Simulation summary

[PET-MAD-S 1.6 (machine-learned potential)] MgAgAs-type hafnium nickel stannide: conventional cell volume (12 atoms) = 223.1 Å³, volume per atom = 18.60 Å³
[vdW-DF3-opt2] BaCdSnO4 (space group Pmc2_1): conventional cell volume (Z = 2) = 214.3 Å³, volume per atom = 15.31 Å³